compound & space group & case & functional & remark & magnetic moment per atom [μB per atom] \\
\hline
MnMg$_{15}$ & P-6m2 & - & r2SCAN & - & 0.3 \\
CuNdGe & P6$_{3}$/mmc & - & r2SCAN & 4f moments left out & 0.0 \\
SnIn$_{2}$FeO$_{6}$ & R-3 & FM ordering & BEEF-vdW & - & 0.4 \\
InY$_{2}$La$_{2}$ & R-3m & - & r2SCAN & - & 0.0 \\
Fe$_{2}$TaZr & P4/mmm & - & rMS-RPBEl & - & 0.3 \\
Au$_{2}$SiO$_{3}$ & Cmcm & - & HSE06 & - & 0.0 \\
HfYN$_{2}$ & R-3m & - & PBEsol & - & 0.0 \\
Ba$_{3}$As$_{2}$O$_{6}$ & P-1 & - & r2SCAN & - & 0.0 \\
Sc3GaO6 & R-3 & - & r²SCANh & - & 0.0 \\
Gd3ScC & Pm-3m & on the lattice of Gd3ScO & PBEsol+SOC & doubtful & 4.4 \\
ZnCo(HPO3)2·5H2O & P-1 & - & r²SCAN+U & - & 0.1 \\
In$_{4}$Ba$_{5}$Te$_{4}$S$_{7}$ & Imm2 & - & r2SCAN & - & 0.0 \\
Fe$_{3}$MnSi$_{4}$ & R3 & - & r2SCAN & - & 0.6 \\
PbMnSe$_{2}$O$_{8}$ & R32 & - & r²SCAN+U & - & 0.4 \\
La21Mn8In7C12 & Fm-3m & - & r2SCAN & - & 0.0 \\
K2NiF4-type HfSr$_{2}$O$_{4}$ & - & - & r2SCAN & - & 0.0 \\